Simulation summary

Formula & Space group & Functional & Distance from chlorine to the closest atom in its first coordination shell [Å] & Maximum distance from Cl to its first-shell neighbors [Å] \\
\hline
C3H9ClSi & P21/m & HSE06+D3 & 2.100 & 2.100 \\